Calculations on Pt3Pd4V2 (C2/m) with r2SCAN yield an energy above the hull (EAH) of 44 meV atom⁻¹, an E_coh of 5.10 eV atom⁻¹, an electronic DOS g(E_F) of 0.82 per eV per atom, a Sommerfeld parameter γ from the bare DOS at E_F of 17.46 mJ/(mol K²), a ρ of 14.05 g/cc and a SOC-corrected formation energy of -0.343 eV atom⁻¹.
Calculations on HoNi4Cd (F-43m) with r2SCAN yield an energy above the hull (EAH) of 0.0 meV atom⁻¹, an electronic DOS g(E_F) of 0.52 per eV per atom, a Sommerfeld parameter γ from the bare DOS at E_F of 7.32 mJ/(mol K²), a ρ of 10.18 g/cc and a net magnetic moment excluding 4f moments of 0.60 μB per formula unit.
Calculations on Zr6Co2Zn (Immm) with r2SCAN yield an energy above the hull (EAH) of 75 meV atom⁻¹, an E_coh of 5.15 eV atom⁻¹, an electronic DOS g(E_F) of 0.99 per eV per atom, a Sommerfeld parameter γ from the bare DOS at E_F of 20.97 mJ/(mol K²) and a ρ of 6.92 g/cc.
Calculations on SrCa3 (Pmm2) with r2SCAN yield an energy above the hull (EAH) of 0.0 meV atom⁻¹, an E_coh of 2.02 eV atom⁻¹, an electronic DOS g(E_F) of 0.46 per eV per atom, a Sommerfeld parameter γ from the bare DOS at E_F of 4.36 mJ/(mol K²) and a ρ of 1.86 g/cc.
Calculations on Pd15Sn4Sb (P4/mmm) with r2SCAN yield an energy above the hull (EAH) of 7 meV atom⁻¹, an E_coh of 4.33 eV atom⁻¹, an electronic DOS g(E_F) of 0.17 per eV per atom, a Sommerfeld parameter γ from the bare DOS at E_F of 8.2 mJ/(mol K²), a ρ of 11.34 g/cc and a SOC-corrected formation energy of -0.472 eV atom⁻¹.
Calculations on RhPt2Ag (R-3m) with r2SCAN yield an energy above the hull (EAH) of 50 meV atom⁻¹, an E_coh of 4.92 eV atom⁻¹, an electronic DOS g(E_F) of 1.11 per eV per atom, a Sommerfeld parameter γ from the bare DOS at E_F of 10.48 mJ/(mol K²), a ρ of 16.29 g/cc and a SOC-corrected formation energy of -0.004 eV atom⁻¹.
With r2SCAN, we obtain for Rh6TaSc5 (Cmmm) an energy above the hull (EAH) of 35 meV atom⁻¹, an E_coh of 6.01 eV atom⁻¹, an electronic DOS g(E_F) of 0.71 per eV per atom, a Sommerfeld parameter γ from the bare DOS at E_F of 19.9 mJ/(mol K²), a ρ of 8.57 g/cc and a SOC-corrected formation energy of -0.947 eV atom⁻¹.
With r²SCAN+U, we obtain for VNb4Li3O12 (P1) an energy above the hull (EAH) of 30 meV atom⁻¹, an electronic DOS g(E_F) of 0.21 per eV per atom, a Sommerfeld parameter γ from the bare DOS at E_F of 9.8 mJ/(mol K²) and a ρ of 4.91 g/cc.
Calculations on IrNi5Cr2 (Pbam) with r2SCAN yield an energy above the hull (EAH) of 29 meV atom⁻¹, an E_coh of 4.70 eV atom⁻¹, an electronic DOS g(E_F) of 0.94 per eV per atom, a Sommerfeld parameter γ from the bare DOS at E_F of 17.68 mJ/(mol K²), a ρ of 10.63 g/cc and a SOC-corrected formation energy of -0.035 eV atom⁻¹.
With r2SCAN, we obtain for ZrScAs2 (R-3m) an energy above the hull (EAH) of 14 meV atom⁻¹, an E_coh of 5.32 eV atom⁻¹, an electronic DOS g(E_F) of 0.43 per eV per atom, a Sommerfeld parameter γ from the bare DOS at E_F of 4.08 mJ/(mol K²) and a ρ of 5.84 g/cc.
Calculations on YScZn2 (P4/mmm) with r2SCAN yield an energy above the hull (EAH) of 36 meV atom⁻¹, an E_coh of 3.13 eV atom⁻¹, an electronic DOS g(E_F) of 0.90 per eV per atom, a Sommerfeld parameter γ from the bare DOS at E_F of 8.44 mJ/(mol K²) and a ρ of 5.32 g/cc.
Calculations on Ni13Eu3B2 (P6/mmm) with r2SCAN yield an energy above the hull (EAH) of 3 meV atom⁻¹, an E_coh of 4.65 eV atom⁻¹, an electronic DOS g(E_F) of 1.09 per eV per atom, a Sommerfeld parameter γ from the bare DOS at E_F of 46.4 mJ/(mol K²) and a ρ of 8.85 g/cc.
With r2SCAN, we obtain for Sn2CoTb (P-1) an energy above the hull (EAH) of 90 meV atom⁻¹, an electronic DOS g(E_F) of 0.29 per eV per atom, a Sommerfeld parameter γ from the bare DOS at E_F of 2.72 mJ/(mol K²), a ρ of 8.56 g/cc, a net magnetic moment excluding 4f moments of 0.00 μB per formula unit and a SOC-corrected formation energy of -0.399 eV atom⁻¹.
With r2SCAN, we obtain for In3RhNi2Y3 (P-62m) an energy above the hull (EAH) of 36 meV atom⁻¹, an E_coh of 4.43 eV atom⁻¹, an electronic DOS g(E_F) of 0.94 per eV per atom, a Sommerfeld parameter γ from the bare DOS at E_F of 19.89 mJ/(mol K²) and a ρ of 7.47 g/cc.
With r2SCAN, we obtain for Zn4CuNi7 (P-1) an energy above the hull (EAH) of 64 meV atom⁻¹, an E_coh of 3.63 eV atom⁻¹, an electronic DOS g(E_F) of 0.72 per eV per atom, a Sommerfeld parameter γ from the bare DOS at E_F of 20.3 mJ/(mol K²) and a ρ of 9.03 g/cc.
Calculations on GaZn2Rh2 (P4/mbm) with r2SCAN yield an energy above the hull (EAH) of 116 meV atom⁻¹, an E_coh of 3.80 eV atom⁻¹, an electronic DOS g(E_F) of 0.31 per eV per atom, a Sommerfeld parameter γ from the bare DOS at E_F of 3.60 mJ/(mol K²) and a ρ of 9.08 g/cc.
Calculations on CrCuTl2Se4 (C2/c) with r²SCAN+rVV10 yield an energy above the hull (EAH) of 96 meV atom⁻¹, an E_coh of 3.34 eV atom⁻¹, an electronic DOS g(E_F) of 0.27 per eV per atom, a Sommerfeld parameter γ from the bare DOS at E_F of 5.12 mJ/(mol K²), a ρ of 6.82 g/cc and a SOC-corrected formation energy of -0.383 eV atom⁻¹.
Calculations on CuZr3Sc3Te2 (P-62m) with r2SCAN yield an energy above the hull (EAH) of 27 meV atom⁻¹, an E_coh of 4.81 eV atom⁻¹, an electronic DOS g(E_F) of 0.92 per eV per atom, a Sommerfeld parameter γ from the bare DOS at E_F of 19.44 mJ/(mol K²), a ρ of 6.10 g/cc and a SOC-corrected formation energy of -0.625 eV atom⁻¹.
With r2SCAN, we obtain for ZnPd4Ba2Sb3 (P-4m2) an energy above the hull (EAH) of 36 meV atom⁻¹, an E_coh of 3.79 eV atom⁻¹, an electronic DOS g(E_F) of 0.47 per eV per atom, a Sommerfeld parameter γ from the bare DOS at E_F of 11.2 mJ/(mol K²), a ρ of 7.95 g/cc and a SOC-corrected formation energy of -0.824 eV atom⁻¹.
With r²SCAN+rVV10, we obtain for AuIr2La6Te3 (C2/m) an energy above the hull (EAH) of 38 meV atom⁻¹, an E_coh of 5.64 eV atom⁻¹, an electronic DOS g(E_F) of 0.70 per eV per atom, a Sommerfeld parameter γ from the bare DOS at E_F of 19.8 mJ/(mol K²), a ρ of 8.08 g/cc and a SOC-corrected formation energy of -1.300 eV atom⁻¹.
Calculations on Gd5C6Cl3 (C2/m) with r2SCAN yield an energy above the hull (EAH) of 0.0 meV atom⁻¹, an E_coh of 6.07 eV atom⁻¹, an electronic DOS g(E_F) of 0.24 per eV per atom, a Sommerfeld parameter γ from the bare DOS at E_F of 8.0 mJ/(mol K²) and a ρ of 6.16 g/cc.
Calculations on InAg2Ca2 (Immm) with r2SCAN yield an energy above the hull (EAH) of 0.0 meV atom⁻¹, an E_coh of 2.88 eV atom⁻¹, an electronic DOS g(E_F) of 0.42 per eV per atom, a Sommerfeld parameter γ from the bare DOS at E_F of 4.90 mJ/(mol K²) and a ρ of 5.41 g/cc.
With r2SCAN, we obtain for GaCo3Mn2 (Cmmm) an energy above the hull (EAH) of 45 meV atom⁻¹, an E_coh of 4.08 eV atom⁻¹, an electronic DOS g(E_F) of 0.43 per eV per atom, a Sommerfeld parameter γ from the bare DOS at E_F of 6.06 mJ/(mol K²) and a ρ of 8.36 g/cc.
Calculations on Au5Pt (Cmmm) with r2SCAN yield an energy above the hull (EAH) of 30 meV atom⁻¹, an E_coh of 3.77 eV atom⁻¹, an electronic DOS g(E_F) of 0.30 per eV per atom, a Sommerfeld parameter γ from the bare DOS at E_F of 4.32 mJ/(mol K²), a ρ of 18.92 g/cc and a SOC-corrected formation energy of 0.030 eV atom⁻¹.
Calculations on Zn3Pd2Ca2 (C2/m) with r2SCAN yield an energy above the hull (EAH) of 12 meV atom⁻¹, an E_coh of 2.97 eV atom⁻¹, an electronic DOS g(E_F) of 0.44 per eV per atom, a Sommerfeld parameter γ from the bare DOS at E_F of 7.28 mJ/(mol K²) and a ρ of 5.92 g/cc.
Calculations on hafnium diantimonide (HfSb2) (Pnnm) with r2SCAN yield an energy above the hull (EAH) of 0.0 meV atom⁻¹, an E_coh of 4.29 eV atom⁻¹, an electronic DOS g(E_F) of 0.16 per eV per atom, a Sommerfeld parameter γ from the bare DOS at E_F of 1.17 mJ/(mol K²), a ρ of 9.61 g/cc and a SOC-corrected formation energy of -0.470 eV atom⁻¹.
Calculations on Ni4Ca2Ge3P (P4mm) with r2SCAN yield an energy above the hull (EAH) of 1 meV atom⁻¹, an E_coh of 4.43 eV atom⁻¹, an electronic DOS g(E_F) of 0.57 per eV per atom, a Sommerfeld parameter γ from the bare DOS at E_F of 13.5 mJ/(mol K²) and a ρ of 5.93 g/cc.
With r2SCAN, we obtain for Ga3Au4Sr2Ge (P-4m2) an energy above the hull (EAH) of 9 meV atom⁻¹, an E_coh of 3.57 eV atom⁻¹, an electronic DOS g(E_F) of 0.38 per eV per atom, a Sommerfeld parameter γ from the bare DOS at E_F of 8.9 mJ/(mol K²), a ρ of 9.64 g/cc and a SOC-corrected formation energy of -0.623 eV atom⁻¹.
Calculations on Co2Ta4C (Fd-3m) with r2SCAN yield an energy above the hull (EAH) of 22 meV atom⁻¹, an E_coh of 7.38 eV atom⁻¹, an electronic DOS g(E_F) of 0.58 per eV per atom, a Sommerfeld parameter γ from the bare DOS at E_F of 9.59 mJ/(mol K²), a ρ of 14.43 g/cc and a SOC-corrected formation energy of -0.405 eV atom⁻¹.
With r2SCAN, we obtain for Zn3Ni2Sc (P6/mmm) an energy above the hull (EAH) of 18 meV atom⁻¹, an E_coh of 3.32 eV atom⁻¹, an electronic DOS g(E_F) of 0.59 per eV per atom, a Sommerfeld parameter γ from the bare DOS at E_F of 8.28 mJ/(mol K²) and a ρ of 7.03 g/cc.
Calculations on LiZn5F12 (Cmmm) with r2SCAN yield an energy above the hull (EAH) of 0.0 meV atom⁻¹, an E_coh of 3.60 eV atom⁻¹, an electronic DOS g(E_F) of 0.30 per eV per atom, a Sommerfeld parameter γ from the bare DOS at E_F of 12.8 mJ/(mol K²) and a ρ of 4.65 g/cc.
Calculations on Ni7SiAs2P2 (I4/mmm) with r2SCAN yield an energy above the hull (EAH) of 91 meV atom⁻¹, an E_coh of 4.52 eV atom⁻¹, an electronic DOS g(E_F) of 0.35 per eV per atom, a Sommerfeld parameter γ from the bare DOS at E_F of 10.0 mJ/(mol K²) and a ρ of 6.80 g/cc.